Computed values

With r2SCAN+rVV10, we obtain for a neutral antimony vacancy in SbO(PO4) (space group C2/c) a change in net magnetic moment per vacancy of 1 μB.

With DFT (r2SCAN), we obtain for a neutral oxygen vacancy in BiMn2O6 (space group P-31m) a change in net magnetic moment per vacancy of 0.00 μB.

With DFT (r2SCAN), we obtain for a neutral oxygen vacancy in KSr7Al4Nb4O24 (space group P-43m) a change in net magnetic moment per vacancy of 0.00 μB.

Calculations on a neutral nitrogen vacancy in NaB3N (space group P-3m1) with DFT (r2SCAN) yield a change in net magnetic moment per vacancy of 0.00 μB.

With DFT (r2SCAN), we obtain for a neutral nitrogen vacancy in antiperovskite Ca3GeN a change in net magnetic moment per vacancy of -2.66 μB.

With DFT (r2SCAN), we obtain for a neutral nitrogen vacancy in CuW2N3 (space group P-6m2) a change in net magnetic moment per vacancy of 0.00 μB.

With DFT (r2SCAN), we obtain for a neutral La vacancy in Na8La10N2S17 (space group Cm) a change in net magnetic moment per vacancy of 1 μB.

With DFT (r2SCAN), we obtain for a neutral nitrogen vacancy in HfTi4N4 (space group C2/m) a change in net magnetic moment per vacancy of 0.00 μB.